Calculated properties

Within r2SCAN+rVV10, K3TlPu2S6 (potassium thallium plutonium sulfide) [C2/m] is found to have an opposite-spin valence band edge below the VBM of 0.11 eV and a width of the fully spin-polarized energy window above the CBM of 1.34 eV. Within r2SCAN+U+rVV10, NaTi2I6 [C2] is found to have an opposite-spin valence band edge below the VBM of 1.22 eV and a width of the fully spin-polarized energy window above the CBM of 0.96 eV. Within r2SCAN+U, Cs3Ca2PuCl9 (cesium calcium plutonium chloride) [P-3m1] is found to have an opposite-spin valence band edge below the VBM of 4.93 eV and a width of the fully spin-polarized energy window above the CBM of 0.09 eV. Within DFT-r2SCAN, Co3(N2H4)2(N3)6 [P21/c] is found to have an opposite-spin valence band edge below the VBM of 0.10 eV and a width of the fully spin-polarized energy window above the CBM of 2.09 eV. Cs3VCl6 (cesium vanadium chloride) [P21/c] was studied in r2SCAN+U+rVV10, where its opposite-spin valence band edge below the VBM equals 0.93 eV and its width of the fully spin-polarized energy window above the CBM equals 1.18 eV. Rb3Sr2UO6 (rubidium strontium uranium oxide) [C2/m] was studied in r2SCAN+U, where its opposite-spin valence band edge below the VBM equals 1.40 eV and its width of the fully spin-polarized energy window above the CBM equals 0.16 eV. Within r2SCAN+U, KPuBr5 (potassium plutonium bromide) [C2/c] is found to have an opposite-spin valence band edge below the VBM of 0.16 eV and a width of the fully spin-polarized energy window above the CBM of 1.19 eV.